Simulation summary

## TlCoF5 (space group C2/c)
HSE06 results
computed energy gap: 2.02 eV

## Ni3Bi2S2 (space group C2/m)
r²SCAN results
Fermi-level DOS projected onto Ni 3d orbitals (per eV per Ni atom): 0.27
Fermi-level DOS projected onto Bi 6s orbitals (per eV per Bi atom): 0.012
Fermi-level DOS projected onto Bi 6p orbitals (per eV per Bi atom): 0.37
Fermi-level DOS projected onto S 3p orbitals (per eV per S atom): 0.16

## Sc6O5N (space group C2/m, #12)
r²SCAN results
stiffness matrix element C46: 26.2 GPa

## C4H14F5InN2 (space group Ibam, #72)
HSE06 results
computed Eg (direct): 7.52 eV
computed SOC-corrected band gap: 7.48 eV